DFT results

- Ba4Pd2Au in R-3m, No. 166: PET-OMAD-S (machine-learned potential) unit cell volume (hexagonal axes, Z = 3) 682.2 Å³